{"compound": "AgBaFSe", "space_group": "P4/nmm", "method": "r2SCAN", "thermal pressure at 300 K (a) [MPa/K]": 3.7, "thermal pressure at 300 K (b) [MPa/K]": 3.7, "thermal pressure at 300 K (c) [MPa/K]": 2.8}
{"compound": "Ti5Fe4Sb4", "space_group": "R3m", "method": "r2SCAN", "nearest neighbours (Ti–Fe) [Å]": 2.41, "nearest neighbours (Fe–Sb) [Å]": 2.51, "nearest neighbours (Ti–Ti) [Å]": 2.67}